Simulation summary

strontium zirconium tin oxide Sr$_2$ZrSnO$_6$ (P2$_1$/c), 600 K | r2SCAN | lattice contribution to the thermal conductivity parallel to a: 2.4 W/mK | lattice thermal conductivity κ$_l$ in the b direction: 2.5 W/mK | lattice thermal conductivity κ$_l$ in the c direction: 2.5 W/mK
barium lanthanum zinc sulfide BaLa$_2$ZnS$_5$ (I4/mcm), 600 K | r2SCAN | lattice thermal conductivity: 0.81 W/mK | lattice thermal conductivity κ$_{pure}$ of isotopically pure material: 0.81 W/mK | lattice contribution to the thermal conductivity with 100 nm grains: 0.73 W/mK | thermal diffusivity of the lattice: 0.48 mm²/s | isochoric heat capacity Cv: 1.67 MJ/(m³ K) | heat-capacity-weighted phonon–phonon linewidth in per cent of frequency: 7.9
Zr3Te (I-4), at 600 K | r2SCAN (remark: metallic, and in good metals electrons carry most of the heat; the lattice part leaves out scattering by electrons, so may be too high) | lattice thermal conductivity: 1.7 W/mK | lattice thermal conductivity κ$_{pure}$ of isotopically pure material: 1.7 W/mK | lattice contribution to the thermal conductivity with 100 nm grains: 1.3 W/mK | thermal diffusivity of the lattice: 0.94 mm²/s | isochoric heat capacity Cv: 1.78 MJ/(m³ K) | heat-capacity-weighted phonon–phonon linewidth in per cent of frequency: 1.7
SrCa2Se3 (P-3m1), at 600 K | r2SCAN+rVV10 | lattice contribution to the thermal conductivity parallel to a: 4.3 W/mK | lattice thermal conductivity κ$_l$ in the b direction: 4.3 W/mK | lattice thermal conductivity κ$_l$ in the c direction: 4.3 W/mK